Crystal; Symmetry; System; Functional; Remark; Result
W3MoS5Te3; P3m1; neutral Mo-on-W antisite (site 2 of 3), 36-atom cell; HISS; -; calculated electronic gap between occupied and empty levels 0.040 eV
γ-Y₂Si₂O₇; -; titanium dopant on an yttrium site, 1 out of 8; HSE; -; "calculated electronic gap between occupied and empty levels 3.272 eV; total spin magnetic moment of the cell 1 μB; maximum local spin moment 0.899 μB"
Sn₂PtS₂Se₄; P3m1, No. 156; neutral vacant selenium site (site 3 of 4), 63-atom supercell; revTPSS; -; calculated electronic gap between occupied and empty levels 0.165 eV
cubic Hf₃N₄; -; chromium dopant on a hafnium site, 1 out of 12; HSE; -; "calculated electronic gap between occupied and empty levels 0.807 eV; total spin magnetic moment of the cell 2 μB; maximum local spin moment 2.143 μB"
α-NiMoO4; C2/m; Ir substituting for Mo (site 2 of 2), 1 in 4; r²SCAN; doubtful; calculated electronic gap between occupied and empty levels 0.517 eV
Hf₂Zr₂VS₁₀; C2/m, No. 12; titanium dopant on a zirconium site, 1 out of 4; vdW-DF-cx; -; calculated electronic gap between occupied and empty levels 0.016 eV
Sn₂PtS₃Se₃; P3m1, No. 156; -; GGA-PBEsol; -; calculated electronic gap between occupied and empty levels 0.116 eV
Ba₂CuSi₂O₇; P4̄2₁m, No. 113; -; r2SCANh; -; "calculated electronic gap between occupied and empty levels 2.777 eV; maximum local spin moment 0.754 μB"
AgC₄N₃; Ima2, No. 46; platinum dopant on a silver site, 1 out of 6; HSE06+D3(BJ); -; "calculated electronic gap between occupied and empty levels 1.975 eV; total spin magnetic moment of the cell 1 μB; maximum local spin moment 0.409 μB"
PbB₄O₇; Pmn2₁, No. 31; indium dopant on a lead site, 1 out of 4; r2SCAN50; -; "calculated electronic gap between occupied and empty levels 4.561 eV; total spin magnetic moment of the cell 1 μB; maximum local spin moment 0.279 μB"
Ga₂Al₂NP₃; P3m1, No. 156; -; GGA-PBEsol; -; calculated electronic gap between occupied and empty levels 0.098 eV
La₄N₂Se₃; C2/c, No. 15; germanium dopant on a nitrogen site, 12.5% Ge-doped; DD-RSH-CAM; -; "calculated electronic gap between occupied and empty levels 1.160 eV; total spin magnetic moment of the cell 1 μB; maximum local spin moment 0.356 μB"